Simulation summary

LiLa₄CuO₈ (Cmmm, no. 65); r2SCAN meta-GGA; energy above hull 0.0 meV/atom; cohesive energy 6.17 eV/atom; density 6.85 g/cm³
ordered FeTe₀.₇₅Se₀.₂₅ (Cmm2, no. 35); r²SCAN+rVV10; energy above hull 1 meV/atom; cohesive energy 3.91 eV/atom; density 5.91 g/cm³; formation energy with spin-orbit coupling -0.165 eV/atom
BeHCl (Cmc2₁, no. 36); r²SCAN+rVV10; energy above hull 0.0 meV/atom; cohesive energy 3.41 eV/atom; density 1.78 g/cm³
Sr₃ZnON₂ (P4/mmm, no. 123); r2SCAN meta-GGA; energy above hull 10 meV/atom; cohesive energy 4.11 eV/atom; density 4.80 g/cm³
K₂(SH)I (P2₁/m, no. 11); r²SCAN+rVV10; energy above hull 5 meV/atom; cohesive energy 2.97 eV/atom; density 2.59 g/cm³; formation energy with spin-orbit coupling -1.218 eV/atom
BiScS₃ (R3c, no. 161); r2SCAN meta-GGA; energy above hull 38 meV/atom; cohesive energy 4.31 eV/atom; density 4.84 g/cm³; formation energy with spin-orbit coupling -1.204 eV/atom
Cs₂LiAl₃F₁₂ (R3̄m, no. 166); r2SCAN meta-GGA; energy above hull 0.0 meV/atom; cohesive energy 5.03 eV/atom; density 3.93 g/cm³
P2-NaCoO2 (P63/mmc); r²SCAN+U; energy above hull 13 meV/atom; density 5.06 g/cm³
Sc₂S₂IBr (Pmm2, no. 25); r²SCAN+rVV10; energy above hull 3 meV/atom; cohesive energy 4.91 eV/atom; density 3.65 g/cm³; formation energy with spin-orbit coupling -1.985 eV/atom
Ba₂SrWN₄ (Pmn2₁, no. 31); r2SCAN meta-GGA; energy above hull 112 meV/atom; cohesive energy 5.19 eV/atom; density 5.83 g/cm³; formation energy with spin-orbit coupling -1.056 eV/atom
Cs4PtTe (P4/mmm); r2SCAN meta-GGA; energy above hull 37 meV/atom; cohesive energy 2.44 eV/atom; density 4.54 g/cm³; formation energy with spin-orbit coupling -0.622 eV/atom
tetragonal lutetium pyrogermanate; r2SCAN meta-GGA; energy above hull 18 meV/atom; cohesive energy 6.12 eV/atom; density 7.29 g/cm³